DFT results

With PBEsol, we obtain for Pb2AlNbO6 [#123] (+3.6% biaxial strain in the (110) plane) a strain normal to the (110) plane of -2.400 %.